LaZrO₂N (space group Pnma, No. 62) by r2SCAN -> single-crystal elastic constant C44 114 GPa, single-crystal elastic constant C55 98.5 GPa, single-crystal elastic constant C66 118 GPa
Ta₂VS₆ (space group C2/m, No. 12) by r2SCAN+rVV10 -> single-crystal elastic constant C11 46.5 GPa, single-crystal elastic constant C12 12.2 GPa, single-crystal elastic constant C13 39.5 GPa, single-crystal elastic constant C22 141 GPa, single-crystal elastic constant C23 10.7 GPa, single-crystal elastic constant C33 65.8 GPa
Pd2PtAl (space group I4/mcm) by r2SCAN -> single-crystal elastic constant C11 308 GPa, single-crystal elastic constant C12 115 GPa, single-crystal elastic constant C13 167 GPa, single-crystal elastic constant C33 269 GPa, single-crystal elastic constant C44 74.3 GPa, single-crystal elastic constant C66 27.2 GPa
Hf2RhAu (space group C2/m) by r2SCAN -> single-crystal elastic constant C46 -34.7 GPa
Fe2Ir (space group C2/m) by r2SCAN -> single-crystal elastic constant C11 313 GPa, single-crystal elastic constant C12 182 GPa, single-crystal elastic constant C13 178 GPa, single-crystal elastic constant C22 311 GPa, single-crystal elastic constant C23 178 GPa, single-crystal elastic constant C33 330 GPa
C₂₄H₂₀Cd₂Cl₂N₁₂O₂ (space group P-1, No. 2) by r2SCAN+rVV10 -> single-crystal elastic constant C11 20.5 GPa, single-crystal elastic constant C12 8.0 GPa, single-crystal elastic constant C13 8.2 GPa, single-crystal elastic constant C22 24.6 GPa, single-crystal elastic constant C23 9.7 GPa, single-crystal elastic constant C33 18.9 GPa
ScCrRh₄Ga₂ (space group P4/mmm, No. 123) by r2SCAN -> single-crystal elastic constant C11 319 GPa, single-crystal elastic constant C12 104 GPa, single-crystal elastic constant C13 155 GPa, single-crystal elastic constant C33 269 GPa, single-crystal elastic constant C44 102 GPa, single-crystal elastic constant C66 61.3 GPa
ordered Cd₀.₅Zn₀.₅Te (space group Cm, No. 8) by r2SCAN+rVV10 -> single-crystal elastic constant C46 -1.2 GPa
Ba₄Bi₂N (space group I4/mmm, No. 139) by r2SCAN+rVV10 -> single-crystal elastic constant C11 55.2 GPa, single-crystal elastic constant C12 31.0 GPa, single-crystal elastic constant C13 21.0 GPa, single-crystal elastic constant C33 61.1 GPa, single-crystal elastic constant C44 15.2 GPa, single-crystal elastic constant C66 23.6 GPa